Calculated properties

Compound	Symmetry	System	Theory	Remark	Result	observed
YAuGe	No. 186	-	vdW-DF-cx	-	formation energy -0.90 eV per atom	-
Pb6S5	No. 12	-	r2SCAN+rVV10	-	states at Fermi level with spin-orbit coupling 0.11 per eV per atom	-
lutetium(III) phosphate	No. 88	-	HSE06	-	calculated widest gap near the Fermi level 7.876 eV; calculated gap between filled and empty levels 7.876 eV	LuPO4 (I41/amd): band gap 8.27 eV (approximate)
Sr2BN2I	No. 11	at 600 K	r²SCAN	-	lattice thermal conductivity 0.90 W/(m K); isotopically pure lattice thermal conductivity 0.90 W/(m K); lattice thermal conductivity in 100 nm grains 0.81 W/(m K); lattice thermal diffusivity 0.58 mm²/s; isochoric heat capacity 1.55 MJ/(m³ K)	-
jamesonite (Pb4FeSb6S14)	-	-	HSE06+D3	D3 may have made this false	calculated band gap 1.67 eV	-
C13H14Cl2N2Pb	No. 11	-	r2SCAN+rVV10	-	layer thickness between outermost nuclei 4.35 Å; layer spacing in the crystal 5.44 Å; shortest contact between layers 2.40 Å	-
interface of Ba0.5Pb0.5Zr0.25Ti0.75O3 with lanthanum scandate, strained to LaScO3 (001)	-	-	a dielectric-dependent hybrid + SOC	-	hole barrier from the first layer into the second 0.703 eV; calculated first layer's gap 2.781 eV; calculated second layer's gap 6.168 eV	-
Ba3Pt7B2	No. 166	(0001) surface	r²SCAN	-	surface energy 0.87 J/m²	-
glassy O0.6667Zr0.1667Si0.1667	-	As-for-Si substitution, mean over sites	HSE06	this method failed its lab check; a learned potential made the glass	transition level above valence band (+1/0) 3.95 eV; transition level below conduction band (+1/0) 1.62 eV; transition level above valence band (0/-1) 2.13 eV; transition level below conduction band (0/-1) 3.43 eV; transition level above valence band (+1/-1) 3.04 eV; transition level below conduction band (+1/-1) 2.53 eV	-
film of cubic PtAl (100) on hexagonal Nb5N6 (10-10)	-	-	r2SCAN+rVV10	-	work of separation 2.92 J/m²; shortest distance across 2.00 Å; contact potential 1.02 eV	-
BaRuZnH6	P312	-	r2SCAN shifted to the HSE06 gap	-	calculated onset above band gap 0.49 eV; onset of direct absorption at 10 per μm 3.56 eV; direct absorption at 589 nm 0.00 per μm; efficiency of an ideal solar cell 0.5 μm thick by direct absorption 9.9 %	-
Ag2CuSbS4	No. 121	free holes	r2SCAN + SOC	The undoped crystal's own electrons and holes change the coefficient by 10 μV/K or more up to 10¹⁹ per cm³ at 300 K, up to 10²⁰ at 600 K and up to 10²⁰ at 900 K, and the second set's often at heavier doping and lower temperature too. Those values, of which some even have their sign reversed, hang on the gap, and on giving electrons and holes the same relaxation time. r2SCAN usually makes a gap too narrow. HSE06 gives these bands a gap of 0.68 eV	highest power factor over relaxation time (with a coefficient of at least 100 microvolt per K, 300 K) 12 ×10¹⁰ W/(m K² s)	-
MgGa4Al	No. 12	-	r²SCAN	-	unscreened plasma energy of free electrons 9.40 eV; least unscreened plasma energy over polarisations 8.31 eV; lowest plasmon 13.77 eV; plasmonic quality −ε1/ε2 at 633 nm 1.2; sunlight absorbed by an opaque piece 13 %; daylight through a 10 nm film 10 %	-
Ge(Se0.9375O0.0625)2	No. 122	random-alloy phase	r2SCAN+rVV10	The cell didn't keep the structure that is given, since its atoms moved up to 0.9 Å from their sites, so its values are those of a distorted form	volume 26.4 Å³ per atom	-
GeV5C5Sn	No. 25	-	PBEsol	-	volume 13.4 Å³ per atom	-
LiSr2NH2	No. 62	electron carriers	r2SCAN + SOC	-	Seebeck coefficient at 600 K (doping 1e+18 per cm³) -732 μV/K; Seebeck coefficient at 600 K (doping 1e+19 per cm³) -534 μV/K; Seebeck coefficient at 600 K (doping 1e+20 per cm³) -338 μV/K; Seebeck coefficient at 600 K (doping 1e+21 per cm³) -160 μV/K	-
Ca3Cu2Sn4	No. 12	-	r²SCAN	-	mean interband ε2 from 800 to 2500 nm 15	-
FeCrTeO6	No. 102	-	r2SCAN+U	-	rms displacement along one axis at 0 K (Fe) 0.038 Å; rms displacement along one axis at 0 K (Cr) 0.035 Å; rms displacement along one axis at 0 K (Te) 0.027 Å; rms displacement along one axis at 0 K (O) 0.052 Å	-
Ag2CuPuCl8	P-1	-	r2SCAN+U+rVV10	-	sizes of spin moments (with spin-orbit coupling, Cu) 0.50 μB; sizes of spin moments (with spin-orbit coupling, Pu) 3.75 μB	-
Pd5Zn3	No. 65	+1.5% biaxial strain in the (010) plane	r²SCAN	-	volume 14.5 Å³ per atom	-
TiAsTe	No. 71	-	r²SCAN	-	resistivity times mean free path along worst axis 137 ×10⁻¹⁶ Ω m²	-
I4mm BaSrTi2O6(110) [perovskite (100)] on I4/mmm K2MgH4(001)	-	-	r2SCAN+rVV10	-	work of separation 1.68 J/m²; shortest distance across 1.97 Å; interface dipole 2.17 eV	-
Ga2SiS	No. 122	at 300 K	r²SCAN	-	median free path (heat carriers) 180 nm; median speed (heat carriers) 3.0 km/s; median lifetime (heat carriers) 61 ps	-
Y2Pt3Cu	P63/mmc	-	r²SCAN	-	volume 18.1 Å³ per atom	-